* YMg3Ir (P21/m): DFT (r2SCAN) energy above hull 40 meV/atom, cohesive energy 3.67 eV/atom, states at Fermi level 0.57 per eV per atom, unenhanced Sommerfeld coefficient 6.70 mJ/(mol K²), density 5.36 g/cm³, formation energy with spin-orbit coupling -0.379 eV/atom